Ca5V3O12Cl apatite | r2SCAN | average volume of calcium atoms by Bader partitioning: 12.3 Å3 | average volume of vanadium atoms by Bader partitioning: 7.4 Å3 | average volume of oxygen atoms by Bader partitioning: 15.6 Å3 | average volume of chlorine atoms by Bader partitioning: 29.2 Å3
(3 1 -1)-oriented Cd2Pb2As3P surface (space group C2, #5) | r2SCAN+rVV10 | surface energy per unit area: 0.51 J/m^2
La3Sb2S (space group P-3m1) | r2SCAN+rVV10 | G: 37 GPa | E: 92 GPa
CaPd4P3 (space group P4/mmm, #123) | r2SCAN | plasma energy: 4.91 eV | square root of the mean-square Fermi velocity: 5.50 ×10⁵ m/s | ρ_0λ product: 11.8 ×10⁻¹⁶ Ω m² | minimum plasma energy ħω_p: 4.49 eV | maximum plasma energy ħω_p: 5.11 eV | resistivity–mean free path product along the best axis: 10.8 ×10⁻¹⁶ Ω m²
2H-elemental silicon, -1.5% (0001) biaxial strain | HSE06 | calculated smallest valence-to-conduction band gap at the same k-point: 2.002 eV [experiment: unstrained Si (phase not stated): smallest direct gap 3.4 eV (4.2 K, at Γ point)]
K6OTe2 (space group P-3m1, #164) | r2SCAN+rVV10 | number of electrons in occupied 5p states per Te atom: 5.3 | centroid of the occupied Te 5p PDOS (E_VBM = 0): -0.85 eV
Ag5Br6 (space group C2/m, #12) | r2SCAN+rVV10 | interband ε_2 at 0.5 eV: 19 | interband ε_2 at 0.75 eV: 3.1 | interband ε_2 at 1 eV: 0.85 | interband ε_2 at 1.25 eV: 0.28 | interband ε_2 at 1.5 eV: 0.13 | interband ε_2 at 2 eV: 0.06
La3Pt2Ga4 (space group C2/m, #12) | r2SCAN | spectral extent of optical hyperbolicity: 0.00 eV | mean ε2 over 800–2500 nm (interband only, no Drude term): 39